Simulation summary

Task: estimate the DFT-r2SCAN result for BaMgHF3 [Cmcm, #63].
Answer: unit-cell volume 338.9 Å³ and number of atoms in the cell 24

Task: estimate the DFT-PBEsol result for Pt4Pd3Au5 [Cm, #8].
Answer: unit-cell volume 375.7 Å³ and number of formula units Z 2

Q: What does DFT-r2SCAN give for NaYIn2Br6 [P2_1/c, #14]?
A: The unit-cell volume is 662.2 Å³ and the number of atoms in the cell is 20.

Task: estimate the SevenNet-l3i5 (machine-learned potential) result for Hf3Ru2Ni [P4/mmm, #123].
Answer: unit-cell volume (Z = 1) 101.7 Å³

Q: What does PET-OMat-S (machine-learned potential) give for Hf2Ir2Co2ZnIn [P-4m2]?
A: The unit-cell volume is 124.8 Å³ and the number of formula units Z is 1.

Q: What does Stillinger-Weber (force field) give for Zn2Cd4SeTe5 [P3m1, #156]?
A: The unit-cell volume is 371.5 Å³ and the number of atoms in the cell is 12.

Task: estimate the DFT-PBE result for cubic niobium monocarbide.
Answer: unit-cell volume 90.11 Å³ and number of atoms in the cell 8

Q: What does DFT-PBEsol give for Sr2OTe [P4/nmm, #129]?
A: The unit-cell volume is 211.8 Å³ and the number of atoms in the cell is 8.

Task: estimate the DFT-PBEsol result for beta-tungsten.
Answer: unit-cell volume (8 atoms) 127.8 Å³

Task: estimate the DFT-PBE result for cuprous telluride [F-43m, #216].
Answer: unit-cell volume 223.5 Å³ and number of atoms in the cell 12

Q: What does DFT-r2SCAN give for In3Al5PAs7 [R3m, #160]?
A: The unit-cell volume (hexagonal axes) is 1178 Å³ and the number of formula units Z is 3.

Q: What does DFT-r2SCAN give for Ni2CrS4 [Imma, #74]?
A: The unit-cell volume (Z = 4) is 445.8 Å³.

Task: estimate the r2SCAN+rVV10 result for Mg2I3 [P-31m, #162].
Answer: unit-cell volume (Z = 2) 369.0 Å³

Task: estimate the DFT-PBEsol result for Co5Ge [P2/m] (remark: doubtful: it relaxed to a cell whose proportions differ from the given one's by over 8%).
Answer: unit-cell volume 64.32 Å³, number of atoms in the cell 6 and volume per atom 10.72 Å³

Q: What does r2SCAN+U+rVV10 give for Rb3MnIn3Br8 [R-3m, #166]?
A: The unit-cell volume (hexagonal axes) is 1740 Å³ and the number of atoms in the cell is 45.

Q: What does DFT-PBE give for MgZn3S2Se2 [P3m1, #156]?
A: The unit-cell volume (8 atoms) is 180.7 Å³.

Q: What does PET-MAD (a learned potential that was trained on r2SCAN), at its own relaxed structure and not DFT's give for C40 niobium disilicide?
A: The unit-cell volume (Z = 3) is 130.3 Å³.

Q: What does DFT-HSE06 give for ScPdZnSn [F-43m, #216]?
A: The unit-cell volume is 286.2 Å³, the number of formula units Z is 4 and the volume per atom is 17.89 Å³.

Task: estimate the PET-OMat-S (machine-learned potential) result for indium(III) nitride [F-43m, #216].
Answer: unit-cell volume (8 atoms) 128.8 Å³ and volume per atom 16.10 Å³

Q: What does DFT-PBEsol give for Cs2CuBrCl6 [I4/mmm, #139]?
A: The unit-cell volume is 580.8 Å³ and the number of atoms in the cell is 20.

Task: estimate the PET-OMat-S+D3(BJ) (machine-learned potential) result for NaLi5P2 [P3m1, #156].
Answer: unit-cell volume (8 atoms) 119.4 Å³ and volume per atom 14.93 Å³

Task: estimate the PBE+U result for glaserite-type K3LuV2O8.
Answer: unit-cell volume 233.9 Å³, number of atoms in the cell 14 and volume per atom 16.71 Å³

Task: estimate the DFT-HSE06 result for V2Os [P-3m1].
Answer: unit-cell volume (Z = 2) 78.98 Å³

Q: What does DFT-PBE give for NaAgClBr [R3m]?
A: The unit-cell volume (hexagonal axes) is 292.8 Å³ and the number of formula units Z is 3.